{"formula": "L12 Pt3In", "xc": "r2SCAN meta-GGA", "conventional cell volume (Z = 1) [Å³]": 64.68, "volume per atom [Å³]": 16.17}
{"formula": "Ti-W-Al compound Ti4W3Al", "sg": "Pmmm, #47", "xc": "r2SCAN+SOC", "conventional cell volume [Å³]": 127.7, "number of formula units Z": 1}
{"formula": "lithium nickel arsenide (Li2NiAs2)", "sg": "Cmcm, #63", "xc": "DFT-LDA", "conventional cell volume [Å³]": 310.1, "number of atoms in the cell": 20}
{"formula": "Sc2Ru4GaTl", "sg": "P4/mmm", "xc": "r2SCAN meta-GGA", "conventional cell volume (8 atoms) [Å³]": 127.3}
{"formula": "CaCo2O3", "sg": "Cmmm", "xc": "PET-OMat-S (machine-learned potential)", "conventional cell volume (Z = 2) [Å³]": 153.3}
{"formula": "YZrPSe", "sg": "R3m", "xc": "GGA-PBEsol", "conventional cell volume (hexagonal axes) [Å³]": 248.0, "number of atoms in the cell": 12}
{"formula": "silver yttrium sulfide (AgYS2)", "sg": "R-3m, #166", "xc": "r2SCAN meta-GGA", "conventional cell volume (hexagonal axes) [Å³]": 257.4, "number of atoms in the cell": 12}
{"formula": "Pt2Sn5", "sg": "R-3m", "xc": "GGA-PBEsol", "conventional cell volume (hexagonal axes) [Å³]": 491.8, "number of atoms in the cell": 21}
{"formula": "Zr-Rh-Cu compound Zr3Rh2Cu", "sg": "P4/mmm, #123", "xc": "OFR2", "conventional cell volume (6 atoms) [Å³]": 103.4}
{"formula": "Ti-Pt-Ag compound Ti7PtAg4", "sg": "C2/m, #12", "xc": "PET-OMat-S (machine-learned potential)", "conventional cell volume [Å³]": 405.1, "number of formula units Z": 2, "volume per atom [Å³]": 16.88}
{"formula": "indium gallium yttrium nitride (InGaY2N4)", "sg": "R3m, #160", "xc": "r2SCAN+rVV10+SOC", "conventional cell volume (hexagonal axes) [Å³]": 377.4, "number of formula units Z": 3}
{"formula": "tin zirconium selenide (Sn2ZrSe6)", "sg": "R-3, #148", "xc": "DFT-LDA", "conventional cell volume (hexagonal axes, 27 atoms) [Å³]": 665.6, "volume per atom [Å³]": 24.65}
{"formula": "Zr2TiInN", "sg": "P4/mmm", "xc": "r2SCAN meta-GGA", "conventional cell volume (5 atoms) [Å³]": 85.90}
{"formula": "SrBeF4 (strontium fluoroberyllate)", "sg": "I4_1/a, #88", "xc": "r2SCAN meta-GGA", "conventional cell volume (Z = 4) [Å³]": 294.0, "volume per atom [Å³]": 12.25}
{"formula": "Ba2Re2O9", "sg": "Pnma", "xc": "r2SCAN meta-GGA", "conventional cell volume [Å³]": 873.6, "number of atoms in the cell": 52}
{"formula": "LiSr2AlBi2H2", "sg": "P-4m2, #115", "xc": "HSE06 hybrid DFT", "conventional cell volume [Å³]": 180.6, "number of atoms in the cell": 8, "volume per atom [Å³]": 22.58}
{"formula": "barium strontium copper antimonide (BaSrCuSb)", "sg": "F-43m, #216", "xc": "GGA-PBEsol", "conventional cell volume (Z = 4) [Å³]": 499.3, "volume per atom [Å³]": 31.20}
{"formula": "Mo4Te7Se", "sg": "Cm, #8", "xc": "rev-vdW-DF2", "conventional cell volume [Å³]": 594.5, "number of atoms in the cell": 24}
{"formula": "AlBNAs", "sg": "Amm2, #38", "xc": "r2SCAN+rVV10", "conventional cell volume (8 atoms) [Å³]": 129.2}
{"formula": "lead selenide (Pb6Se5)", "sg": "C2/m, #12", "xc": "r2SCAN+rVV10", "conventional cell volume [Å³]": 657.1, "number of atoms in the cell": 22, "volume per atom [Å³]": 29.87}
{"formula": "SrLa4Se5", "sg": "I4/mmm", "xc": "PET-OMAD-S (machine-learned potential)", "conventional cell volume [Å³]": 552.4, "number of atoms in the cell": 20, "volume per atom [Å³]": 27.62}
{"formula": "lanthanum molybdenum oxide (LaMoO3)", "sg": "Pnma, #62", "xc": "r2SCAN+U", "conventional cell volume [Å³]": 269.2, "number of atoms in the cell": 20}
{"formula": "rutile-type manganese difluoride", "xc": "GGA-PBE", "conventional cell volume [Å³]": 81.12, "number of atoms in the cell": 6}
{"formula": "indium carbide (In4C)", "sg": "Pmma, #51", "xc": "r2SCAN meta-GGA", "conventional cell volume (40 atoms) [Å³]": 937.2}
{"formula": "potassium indium tantalum selenide (KIn2TaSe4)", "sg": "I-42m, #121", "xc": "r2SCAN+D3(BJ)", "conventional cell volume [Å³]": 479.7, "number of atoms in the cell": 16}
{"formula": "MnNi5Cu2", "sg": "I4/mmm", "xc": "PET-OMat-S (machine-learned potential)", "conventional cell volume (Z = 2) [Å³]": 179.4, "volume per atom [Å³]": 11.21}
{"formula": "AlV2Se4", "sg": "P21/m", "xc": "r2SCAN+rVV10", "conventional cell volume [Å³]": 593.3, "number of atoms in the cell": 28}
{"formula": "CrSi2 (chromium disilicide)", "sg": "C2/c, #15", "xc": "GGA-PBE", "conventional cell volume [Å³]": 428.8, "number of atoms in the cell": 36, "volume per atom [Å³]": 11.91}
{"formula": "fcc magnesium metal", "xc": "PET-OMAD-S (machine-learned potential)", "conventional cell volume (4 atoms) [Å³]": 90.12, "volume per atom [Å³]": 22.53}
{"formula": "LiAgCu2O4", "sg": "C2/m", "xc": "r2SCAN+rVV10", "conventional cell volume [Å³]": 165.6, "number of atoms in the cell": 16, "volume per atom [Å³]": 10.35}
{"formula": "barium magnesium gallium silicide (BaMg4Ga2Si)", "sg": "P4/mmm, #123", "xc": "r2SCAN meta-GGA", "conventional cell volume [Å³]": 191.4, "number of formula units Z": 1}
{"formula": "niobium titanium zirconium nitride (Nb2TiZr2N5)", "sg": "R3m, #160", "xc": "GGA-PBEsol", "conventional cell volume (hexagonal axes, 30 atoms) [Å³]": 322.3}